Simulation summary

tetragonal K₃Nb(O₂)₄ (I-42m) by r2SCAN+rVV10 => cell volume V 349.9 Å³, number of formula units Z 2
Rh2Al2Sn (P-3m1) by r2SCAN+SOC => conventional cell volume 83.62 Å³, number of atoms in the cell 5, volume per atom 16.72 Å³
trigonal RhPt₇Cu₄ (P-3m1) by r²SCAN => conventional cell volume (12 atoms) 168.8 Å³
orthorhombic Ti₃V₂Mo (Cmmm) by HSE (remark: not the ground state; doubtful) => unit cell volume 184.1 Å³, number of atoms in the cell 12
orthorhombic RhIrO₄ (Cmmm) by MACE-MPA-0 (machine-learned potential) => conventional cell volume (12 atoms) 132.4 Å³, volume per atom 11.04 Å³
tetragonal Sr₂CaN₂ (I4/mmm) by PET-OMAD-S (machine-learned potential) => conventional cell volume 215.5 Å³, number of formula units Z 2
tetragonal In₂GaAl₅As₈ (P-42m) by r2SCAN+rVV10 => unit-cell volume 382.2 Å³, number of formula units Z 1
monoclinic GaAlAs₂ (Pm) by GGA-PBEsol (remark: doubtful: it relaxed to a cell whose proportions differ from the given one's by over 8%) => unit cell volume 91.26 Å³, number of formula units Z 1